Simulation summary

| formula | symmetry | system | method | remark | result |
|---|---|---|---|---|---|
| scheelite lanthanum niobate | - | niobium interstitial | DD-RSH-CAM | - | (+4/+5) level relative to the valence band maximum 3.19 eV; (+4/+5) level's depth below the conduction band minimum 3.86 eV; (+3/+4) level relative to the valence band maximum 3.25 eV; (+3/+4) level's depth below the conduction band minimum 3.80 eV; (+2/+3) level relative to the valence band maximum 4.05 eV; (+2/+3) level's depth below the conduction band minimum 3.00 eV |
| tungsten trioxide | P2_1/c | interstitial ruthenium | r²SCAN with HSE06 band edges | further charges may be stable | (+3/+4) level relative to the valence band maximum 1.98 eV; (+3/+4) level's depth below the conduction band minimum 1.11 eV; (+2/+3) level relative to the valence band maximum 2.44 eV; (+2/+3) level's depth below the conduction band minimum 0.65 eV; (+1/+2) level relative to the valence band maximum 3.02 eV; (+1/+2) level's depth below the conduction band minimum 0.06 eV |
| SnCdSbP | Cc | phosphorus vacancy | r²SCAN+rVV10 with HSE06 band edges | further charges may be stable | (−1/0) level relative to the valence band maximum 0.07 eV; (−1/0) level's depth below the conduction band minimum 0.52 eV |
| strontium thioaluminate | Fddd | interstitial hydrogen | DD-RSH-CAM | - | (−1/+1) level relative to the valence band maximum 3.04 eV; (−1/+1) level's depth below the conduction band minimum 2.68 eV |